Computed values

Crystal & Space group & Case & Functional & Result & observed \\
\hline
Sc2Y & I4/mmm & - & DFT (PBEsol) & minimum optical phonon frequency ω$_{min}$ at the Γ point (imaginary modes negative) 123.2 cm^-1; orientation-averaged linear thermal expansion coefficient α$_L$(300 K) 10.85 10⁻⁶/K; Grüneisen γ(300 K) 0.988; heat capacity at constant pressure (300 K) 76.53 J/(mol K); standard entropy at 298.15 K 117.33 J/(mol K) & - \\
Pb$_2$TiS$_3$Se$_3$ & P3m1 & using the Sn$_2$TiS$_3$Se$_3$ cell parameters & PBEsol+DMFT & γ 5.085 mJ/(mol K²) & - \\
MnTiF$_6$·6H$_2$O & R$\bar{3}$ & - & r²SCAN+U+rVV10 & phonon entropy at 50 K 57 J/(mol K); phonon entropy at 100 K 148 J/(mol K); phonon entropy at 200 K 315 J/(mol K); phonon entropy at 298 K 455 J/(mol K); phonon entropy at 600 K 762 J/(mol K); phonon entropy at 1000 K 1019 J/(mol K) & - \\
Mg$_5$Pd$_2$Ga$_5$ & C2/m & - & r2SCAN meta-GGA & energy above the convex hull 25 meV per atom; cohesive energy 2.94 eV atom⁻¹; density of states at the Fermi level 0.27 per eV per atom; band value of the electronic specific heat coefficient 7.6 mJ/(mol K²); mass density 5.24 g/cm^3 & - \\
SnTa$_3$S$_6$ & P6$_3$/mcm & - & r2SCAN meta-GGA & isochoric heat capacity C$_V$ at T = 50 K 54 J/(mol K); isochoric heat capacity C$_V$ at T = 100 K 116 J/(mol K); isochoric heat capacity C$_V$ at T = 200 K 193 J/(mol K); isochoric heat capacity C$_V$ at T = 298 K 220 J/(mol K); isochoric heat capacity C$_V$ at T = 600 K 242 J/(mol K); isochoric heat capacity C$_V$ at T = 1000 K 247 J/(mol K) & - \\
LaAg & Cmcm & - & r2SCAN meta-GGA & energy above the convex hull 10 meV per atom; cohesive energy 3.66 eV atom⁻¹; density of states at the Fermi level 0.90 per eV per atom; band value of the electronic specific heat coefficient 4.26 mJ/(mol K²); mass density 7.13 g/cm^3 & LaAg (CsCl type, Pm-3m): Sommerfeld coefficient 7.7 mJ/(mol K²) \\
PdPtAuBi & F$\bar{4}$3m & - & r2SCAN meta-GGA & energy above the convex hull 109 meV per atom; cohesive energy 3.96 eV atom⁻¹; density of states at the Fermi level 0.51 per eV per atom; band value of the electronic specific heat coefficient 4.80 mJ/(mol K²); mass density 15.97 g/cm^3; E$_{form}$ (SOC) 0.001 eV atom⁻¹ & - \\
ZrWCoSi2 & F222 & - & PBEsol+DMFT & γ 23.790 mJ/(mol K²) & - \\
MgPtSi & Pnma & - & r2SCAN meta-GGA & gravimetric heat capacity (T = 300 K) 0.285 J/(g K); electronic heat capacity 0.6 J/(mol K) & - \\
Ta2MoWN2 & P4mm & 1 + 1 superlattice & PBEsol+DMFT & γ 3.360 mJ/(mol K²) & - \\
Ti$_3$Ni & Cmcm & - & r2SCAN meta-GGA & energy above the convex hull 69 meV per atom; cohesive energy 4.82 eV atom⁻¹; density of states at the Fermi level 0.82 per eV per atom; band value of the electronic specific heat coefficient 7.72 mJ/(mol K²); mass density 5.51 g/cm^3 & - \\
Pd$_5$Si & C2/m & - & r2SCAN meta-GGA & energy above the convex hull 9 meV per atom; cohesive energy 4.60 eV atom⁻¹; density of states at the Fermi level 0.47 per eV per atom; band value of the electronic specific heat coefficient 6.72 mJ/(mol K²); mass density 10.65 g/cm^3 & Pd5Si (monoclinic, P21): density 10.76 g/cm³ (calculated from X-ray cell) \\